Computed values

- trigonal ZnRhF6 [P-31c, No. 163]: DFT-r2SCAN (remark: without LO-TO splitting) highest optical phonon frequency at Γ 662 cm-1
- cubic LuAl [Pm-3m, No. 221], +1.6% [001] uniaxial strain, lateral dimensions fixed: DFT-PBEsol (remark: without LO-TO splitting) highest optical phonon frequency at Γ 234 cm-1
- rhombohedral ordered Cd0.2Zn0.8S0.6Te0.4 [R3m, No. 160], under 2 GPa: DFT-r2SCAN (remark: without LO-TO splitting) highest optical phonon frequency at Γ 344 cm-1
- orthorhombic V3GaC [Cmcm, No. 63]: DFT-PBEsol (remark: without LO-TO splitting) highest optical phonon frequency at Γ 714 cm-1
- monoclinic ordered Hg0.5Zn0.5S [Cm, No. 8]: PET-OMat-S (machine-learned potential) (remark: without LO-TO splitting) highest optical phonon frequency at Γ 303 cm-1
- trigonal Ta2VSiC4 [P3m1, No. 156]: DFT-PBEsol (remark: without LO-TO splitting) highest optical phonon frequency at Γ 691 cm-1
- orthorhombic ZrAsSe [Immm, No. 71]: DFT (LDA) (remark: without LO-TO splitting) highest optical phonon frequency at Γ 263 cm-1
- Ca11Fe2N10 [Cm]: DFT-r2SCAN (remark: without LO-TO splitting) highest optical phonon frequency at Γ 821 cm-1
- tetragonal MgLaZn2In [I-4m2, No. 119]: PET-OMat-S (machine-learned potential) (remark: without LO-TO splitting) highest optical phonon frequency at Γ 227 cm-1
- rhombohedral MgSnF6 [R-3, No. 148]: DFT-PBEsol (remark: without LO-TO splitting) highest optical phonon frequency at Γ 612 cm-1
- trigonal NaThAgAs2 [P-3m1, No. 164]: HSEsol (remark: without LO-TO splitting) highest optical phonon frequency at Γ 206 cm-1
- YAuGe [P63mc]: DFT-r2SCAN (remark: without LO-TO splitting) highest optical phonon frequency at Γ 199 cm-1
- monoclinic ScTaO4 [P2_1/c, No. 14]: DFT-r2SCAN (remark: without LO-TO splitting) highest optical phonon frequency at Γ 865 cm-1
- cubic LaRhTe [F-43m, No. 216]: DFT-r2SCAN (remark: without LO-TO splitting) highest optical phonon frequency at Γ 152 cm-1
- tetragonal TiNiC2 [P4/nmm, No. 129]: PET-OMat-S (machine-learned potential) (remark: without LO-TO splitting) highest optical phonon frequency at Γ 1294 cm-1
- tetragonal ordered Sn0.1Ge0.3Si0.6 [I-4m2, No. 119], uniaxial strain ε = -1% along [110]: DFT-PBEsol (remark: without LO-TO splitting) highest optical phonon frequency at Γ 469 cm-1
- monoclinic ordered W0.5Mo0.5Ge0.5Si1.5 [Cm, No. 8]: PET-OMAD-S (machine-learned potential) (remark: without LO-TO splitting) highest optical phonon frequency at Γ 404 cm-1
- monoclinic HfSe3 [P2_1/m, No. 11], -0.5% (001) biaxial strain: r2SCAN+D3(BJ) (remark: without LO-TO splitting) highest optical phonon frequency at Γ 292 cm-1 [measured: unstrained HfSe3 (P21/m): highest zone-centre phonon 295 cm⁻¹ (298 K, Ag mode, Raman)]
- tetragonal Nb2Ir2GaSb [I-42d, No. 122]: DFT-r2SCAN (remark: without LO-TO splitting) highest optical phonon frequency at Γ 257 cm-1
- Ni3N [P6322]: DFT-r2SCAN (remark: without LO-TO splitting) highest optical phonon frequency at Γ 623 cm-1
- Rb2RuO2Cl4 [I4/mmm]: r2SCAN+D3(BJ) (remark: without LO-TO splitting) highest optical phonon frequency at Γ 909 cm-1
- tetragonal Sc4YN5 [I4/m, No. 87]: DFT-r2SCAN (remark: without LO-TO splitting) highest optical phonon frequency at Γ 576 cm-1
- monoclinic Hf2PtSe3Te3 [Cm, No. 8], uniaxial strain ε = -2% along [010]: r2SCAN+D3(BJ) (remark: without LO-TO splitting) highest optical phonon frequency at Γ 219 cm-1
- AlB2-type HfB2 [P6/mmm, No. 191]: DFT-PBEsol (remark: without LO-TO splitting) highest optical phonon frequency at Γ 822 cm-1
- tetragonal MnIr2Al3 [P4/mmm, No. 123]: SOGGA (remark: without LO-TO splitting) highest optical phonon frequency at Γ 433 cm-1
- rhombohedral ScAsO3 [R3m, No. 160]: PET-MAD-S 1.6 (machine-learned potential) (remark: without LO-TO splitting) highest optical phonon frequency at Γ 736 cm-1
- orthorhombic WMoIrNi [Pmmm, No. 47]: DFT-PBEsol (remark: without LO-TO splitting) highest optical phonon frequency at Γ 221 cm-1
- SrRhSb [P63/mmc]: DFT-PBEsol (remark: without LO-TO splitting) highest optical phonon frequency at Γ 225 cm-1
- Na3WO3F3 [R3], +1.2% uniaxial strain along [0001]: DFT-r2SCAN (remark: without LO-TO splitting) highest optical phonon frequency at Γ 934 cm-1
- Th2Pd2In [P4/mbm]: DFT-r2SCAN (remark: without LO-TO splitting) highest optical phonon frequency at Γ 157 cm-1
- orthorhombic Sr3Sn2O7 [Cmcm, No. 63]: DFT-r2SCAN (remark: has imaginary modes; without LO-TO splitting) highest optical phonon frequency at Γ 768 cm-1
- monoclinic Ba2N2F [C2/c, No. 15], -2% (001) biaxial strain: DFT-PBEsol (remark: without LO-TO splitting) highest optical phonon frequency at Γ 1345 cm-1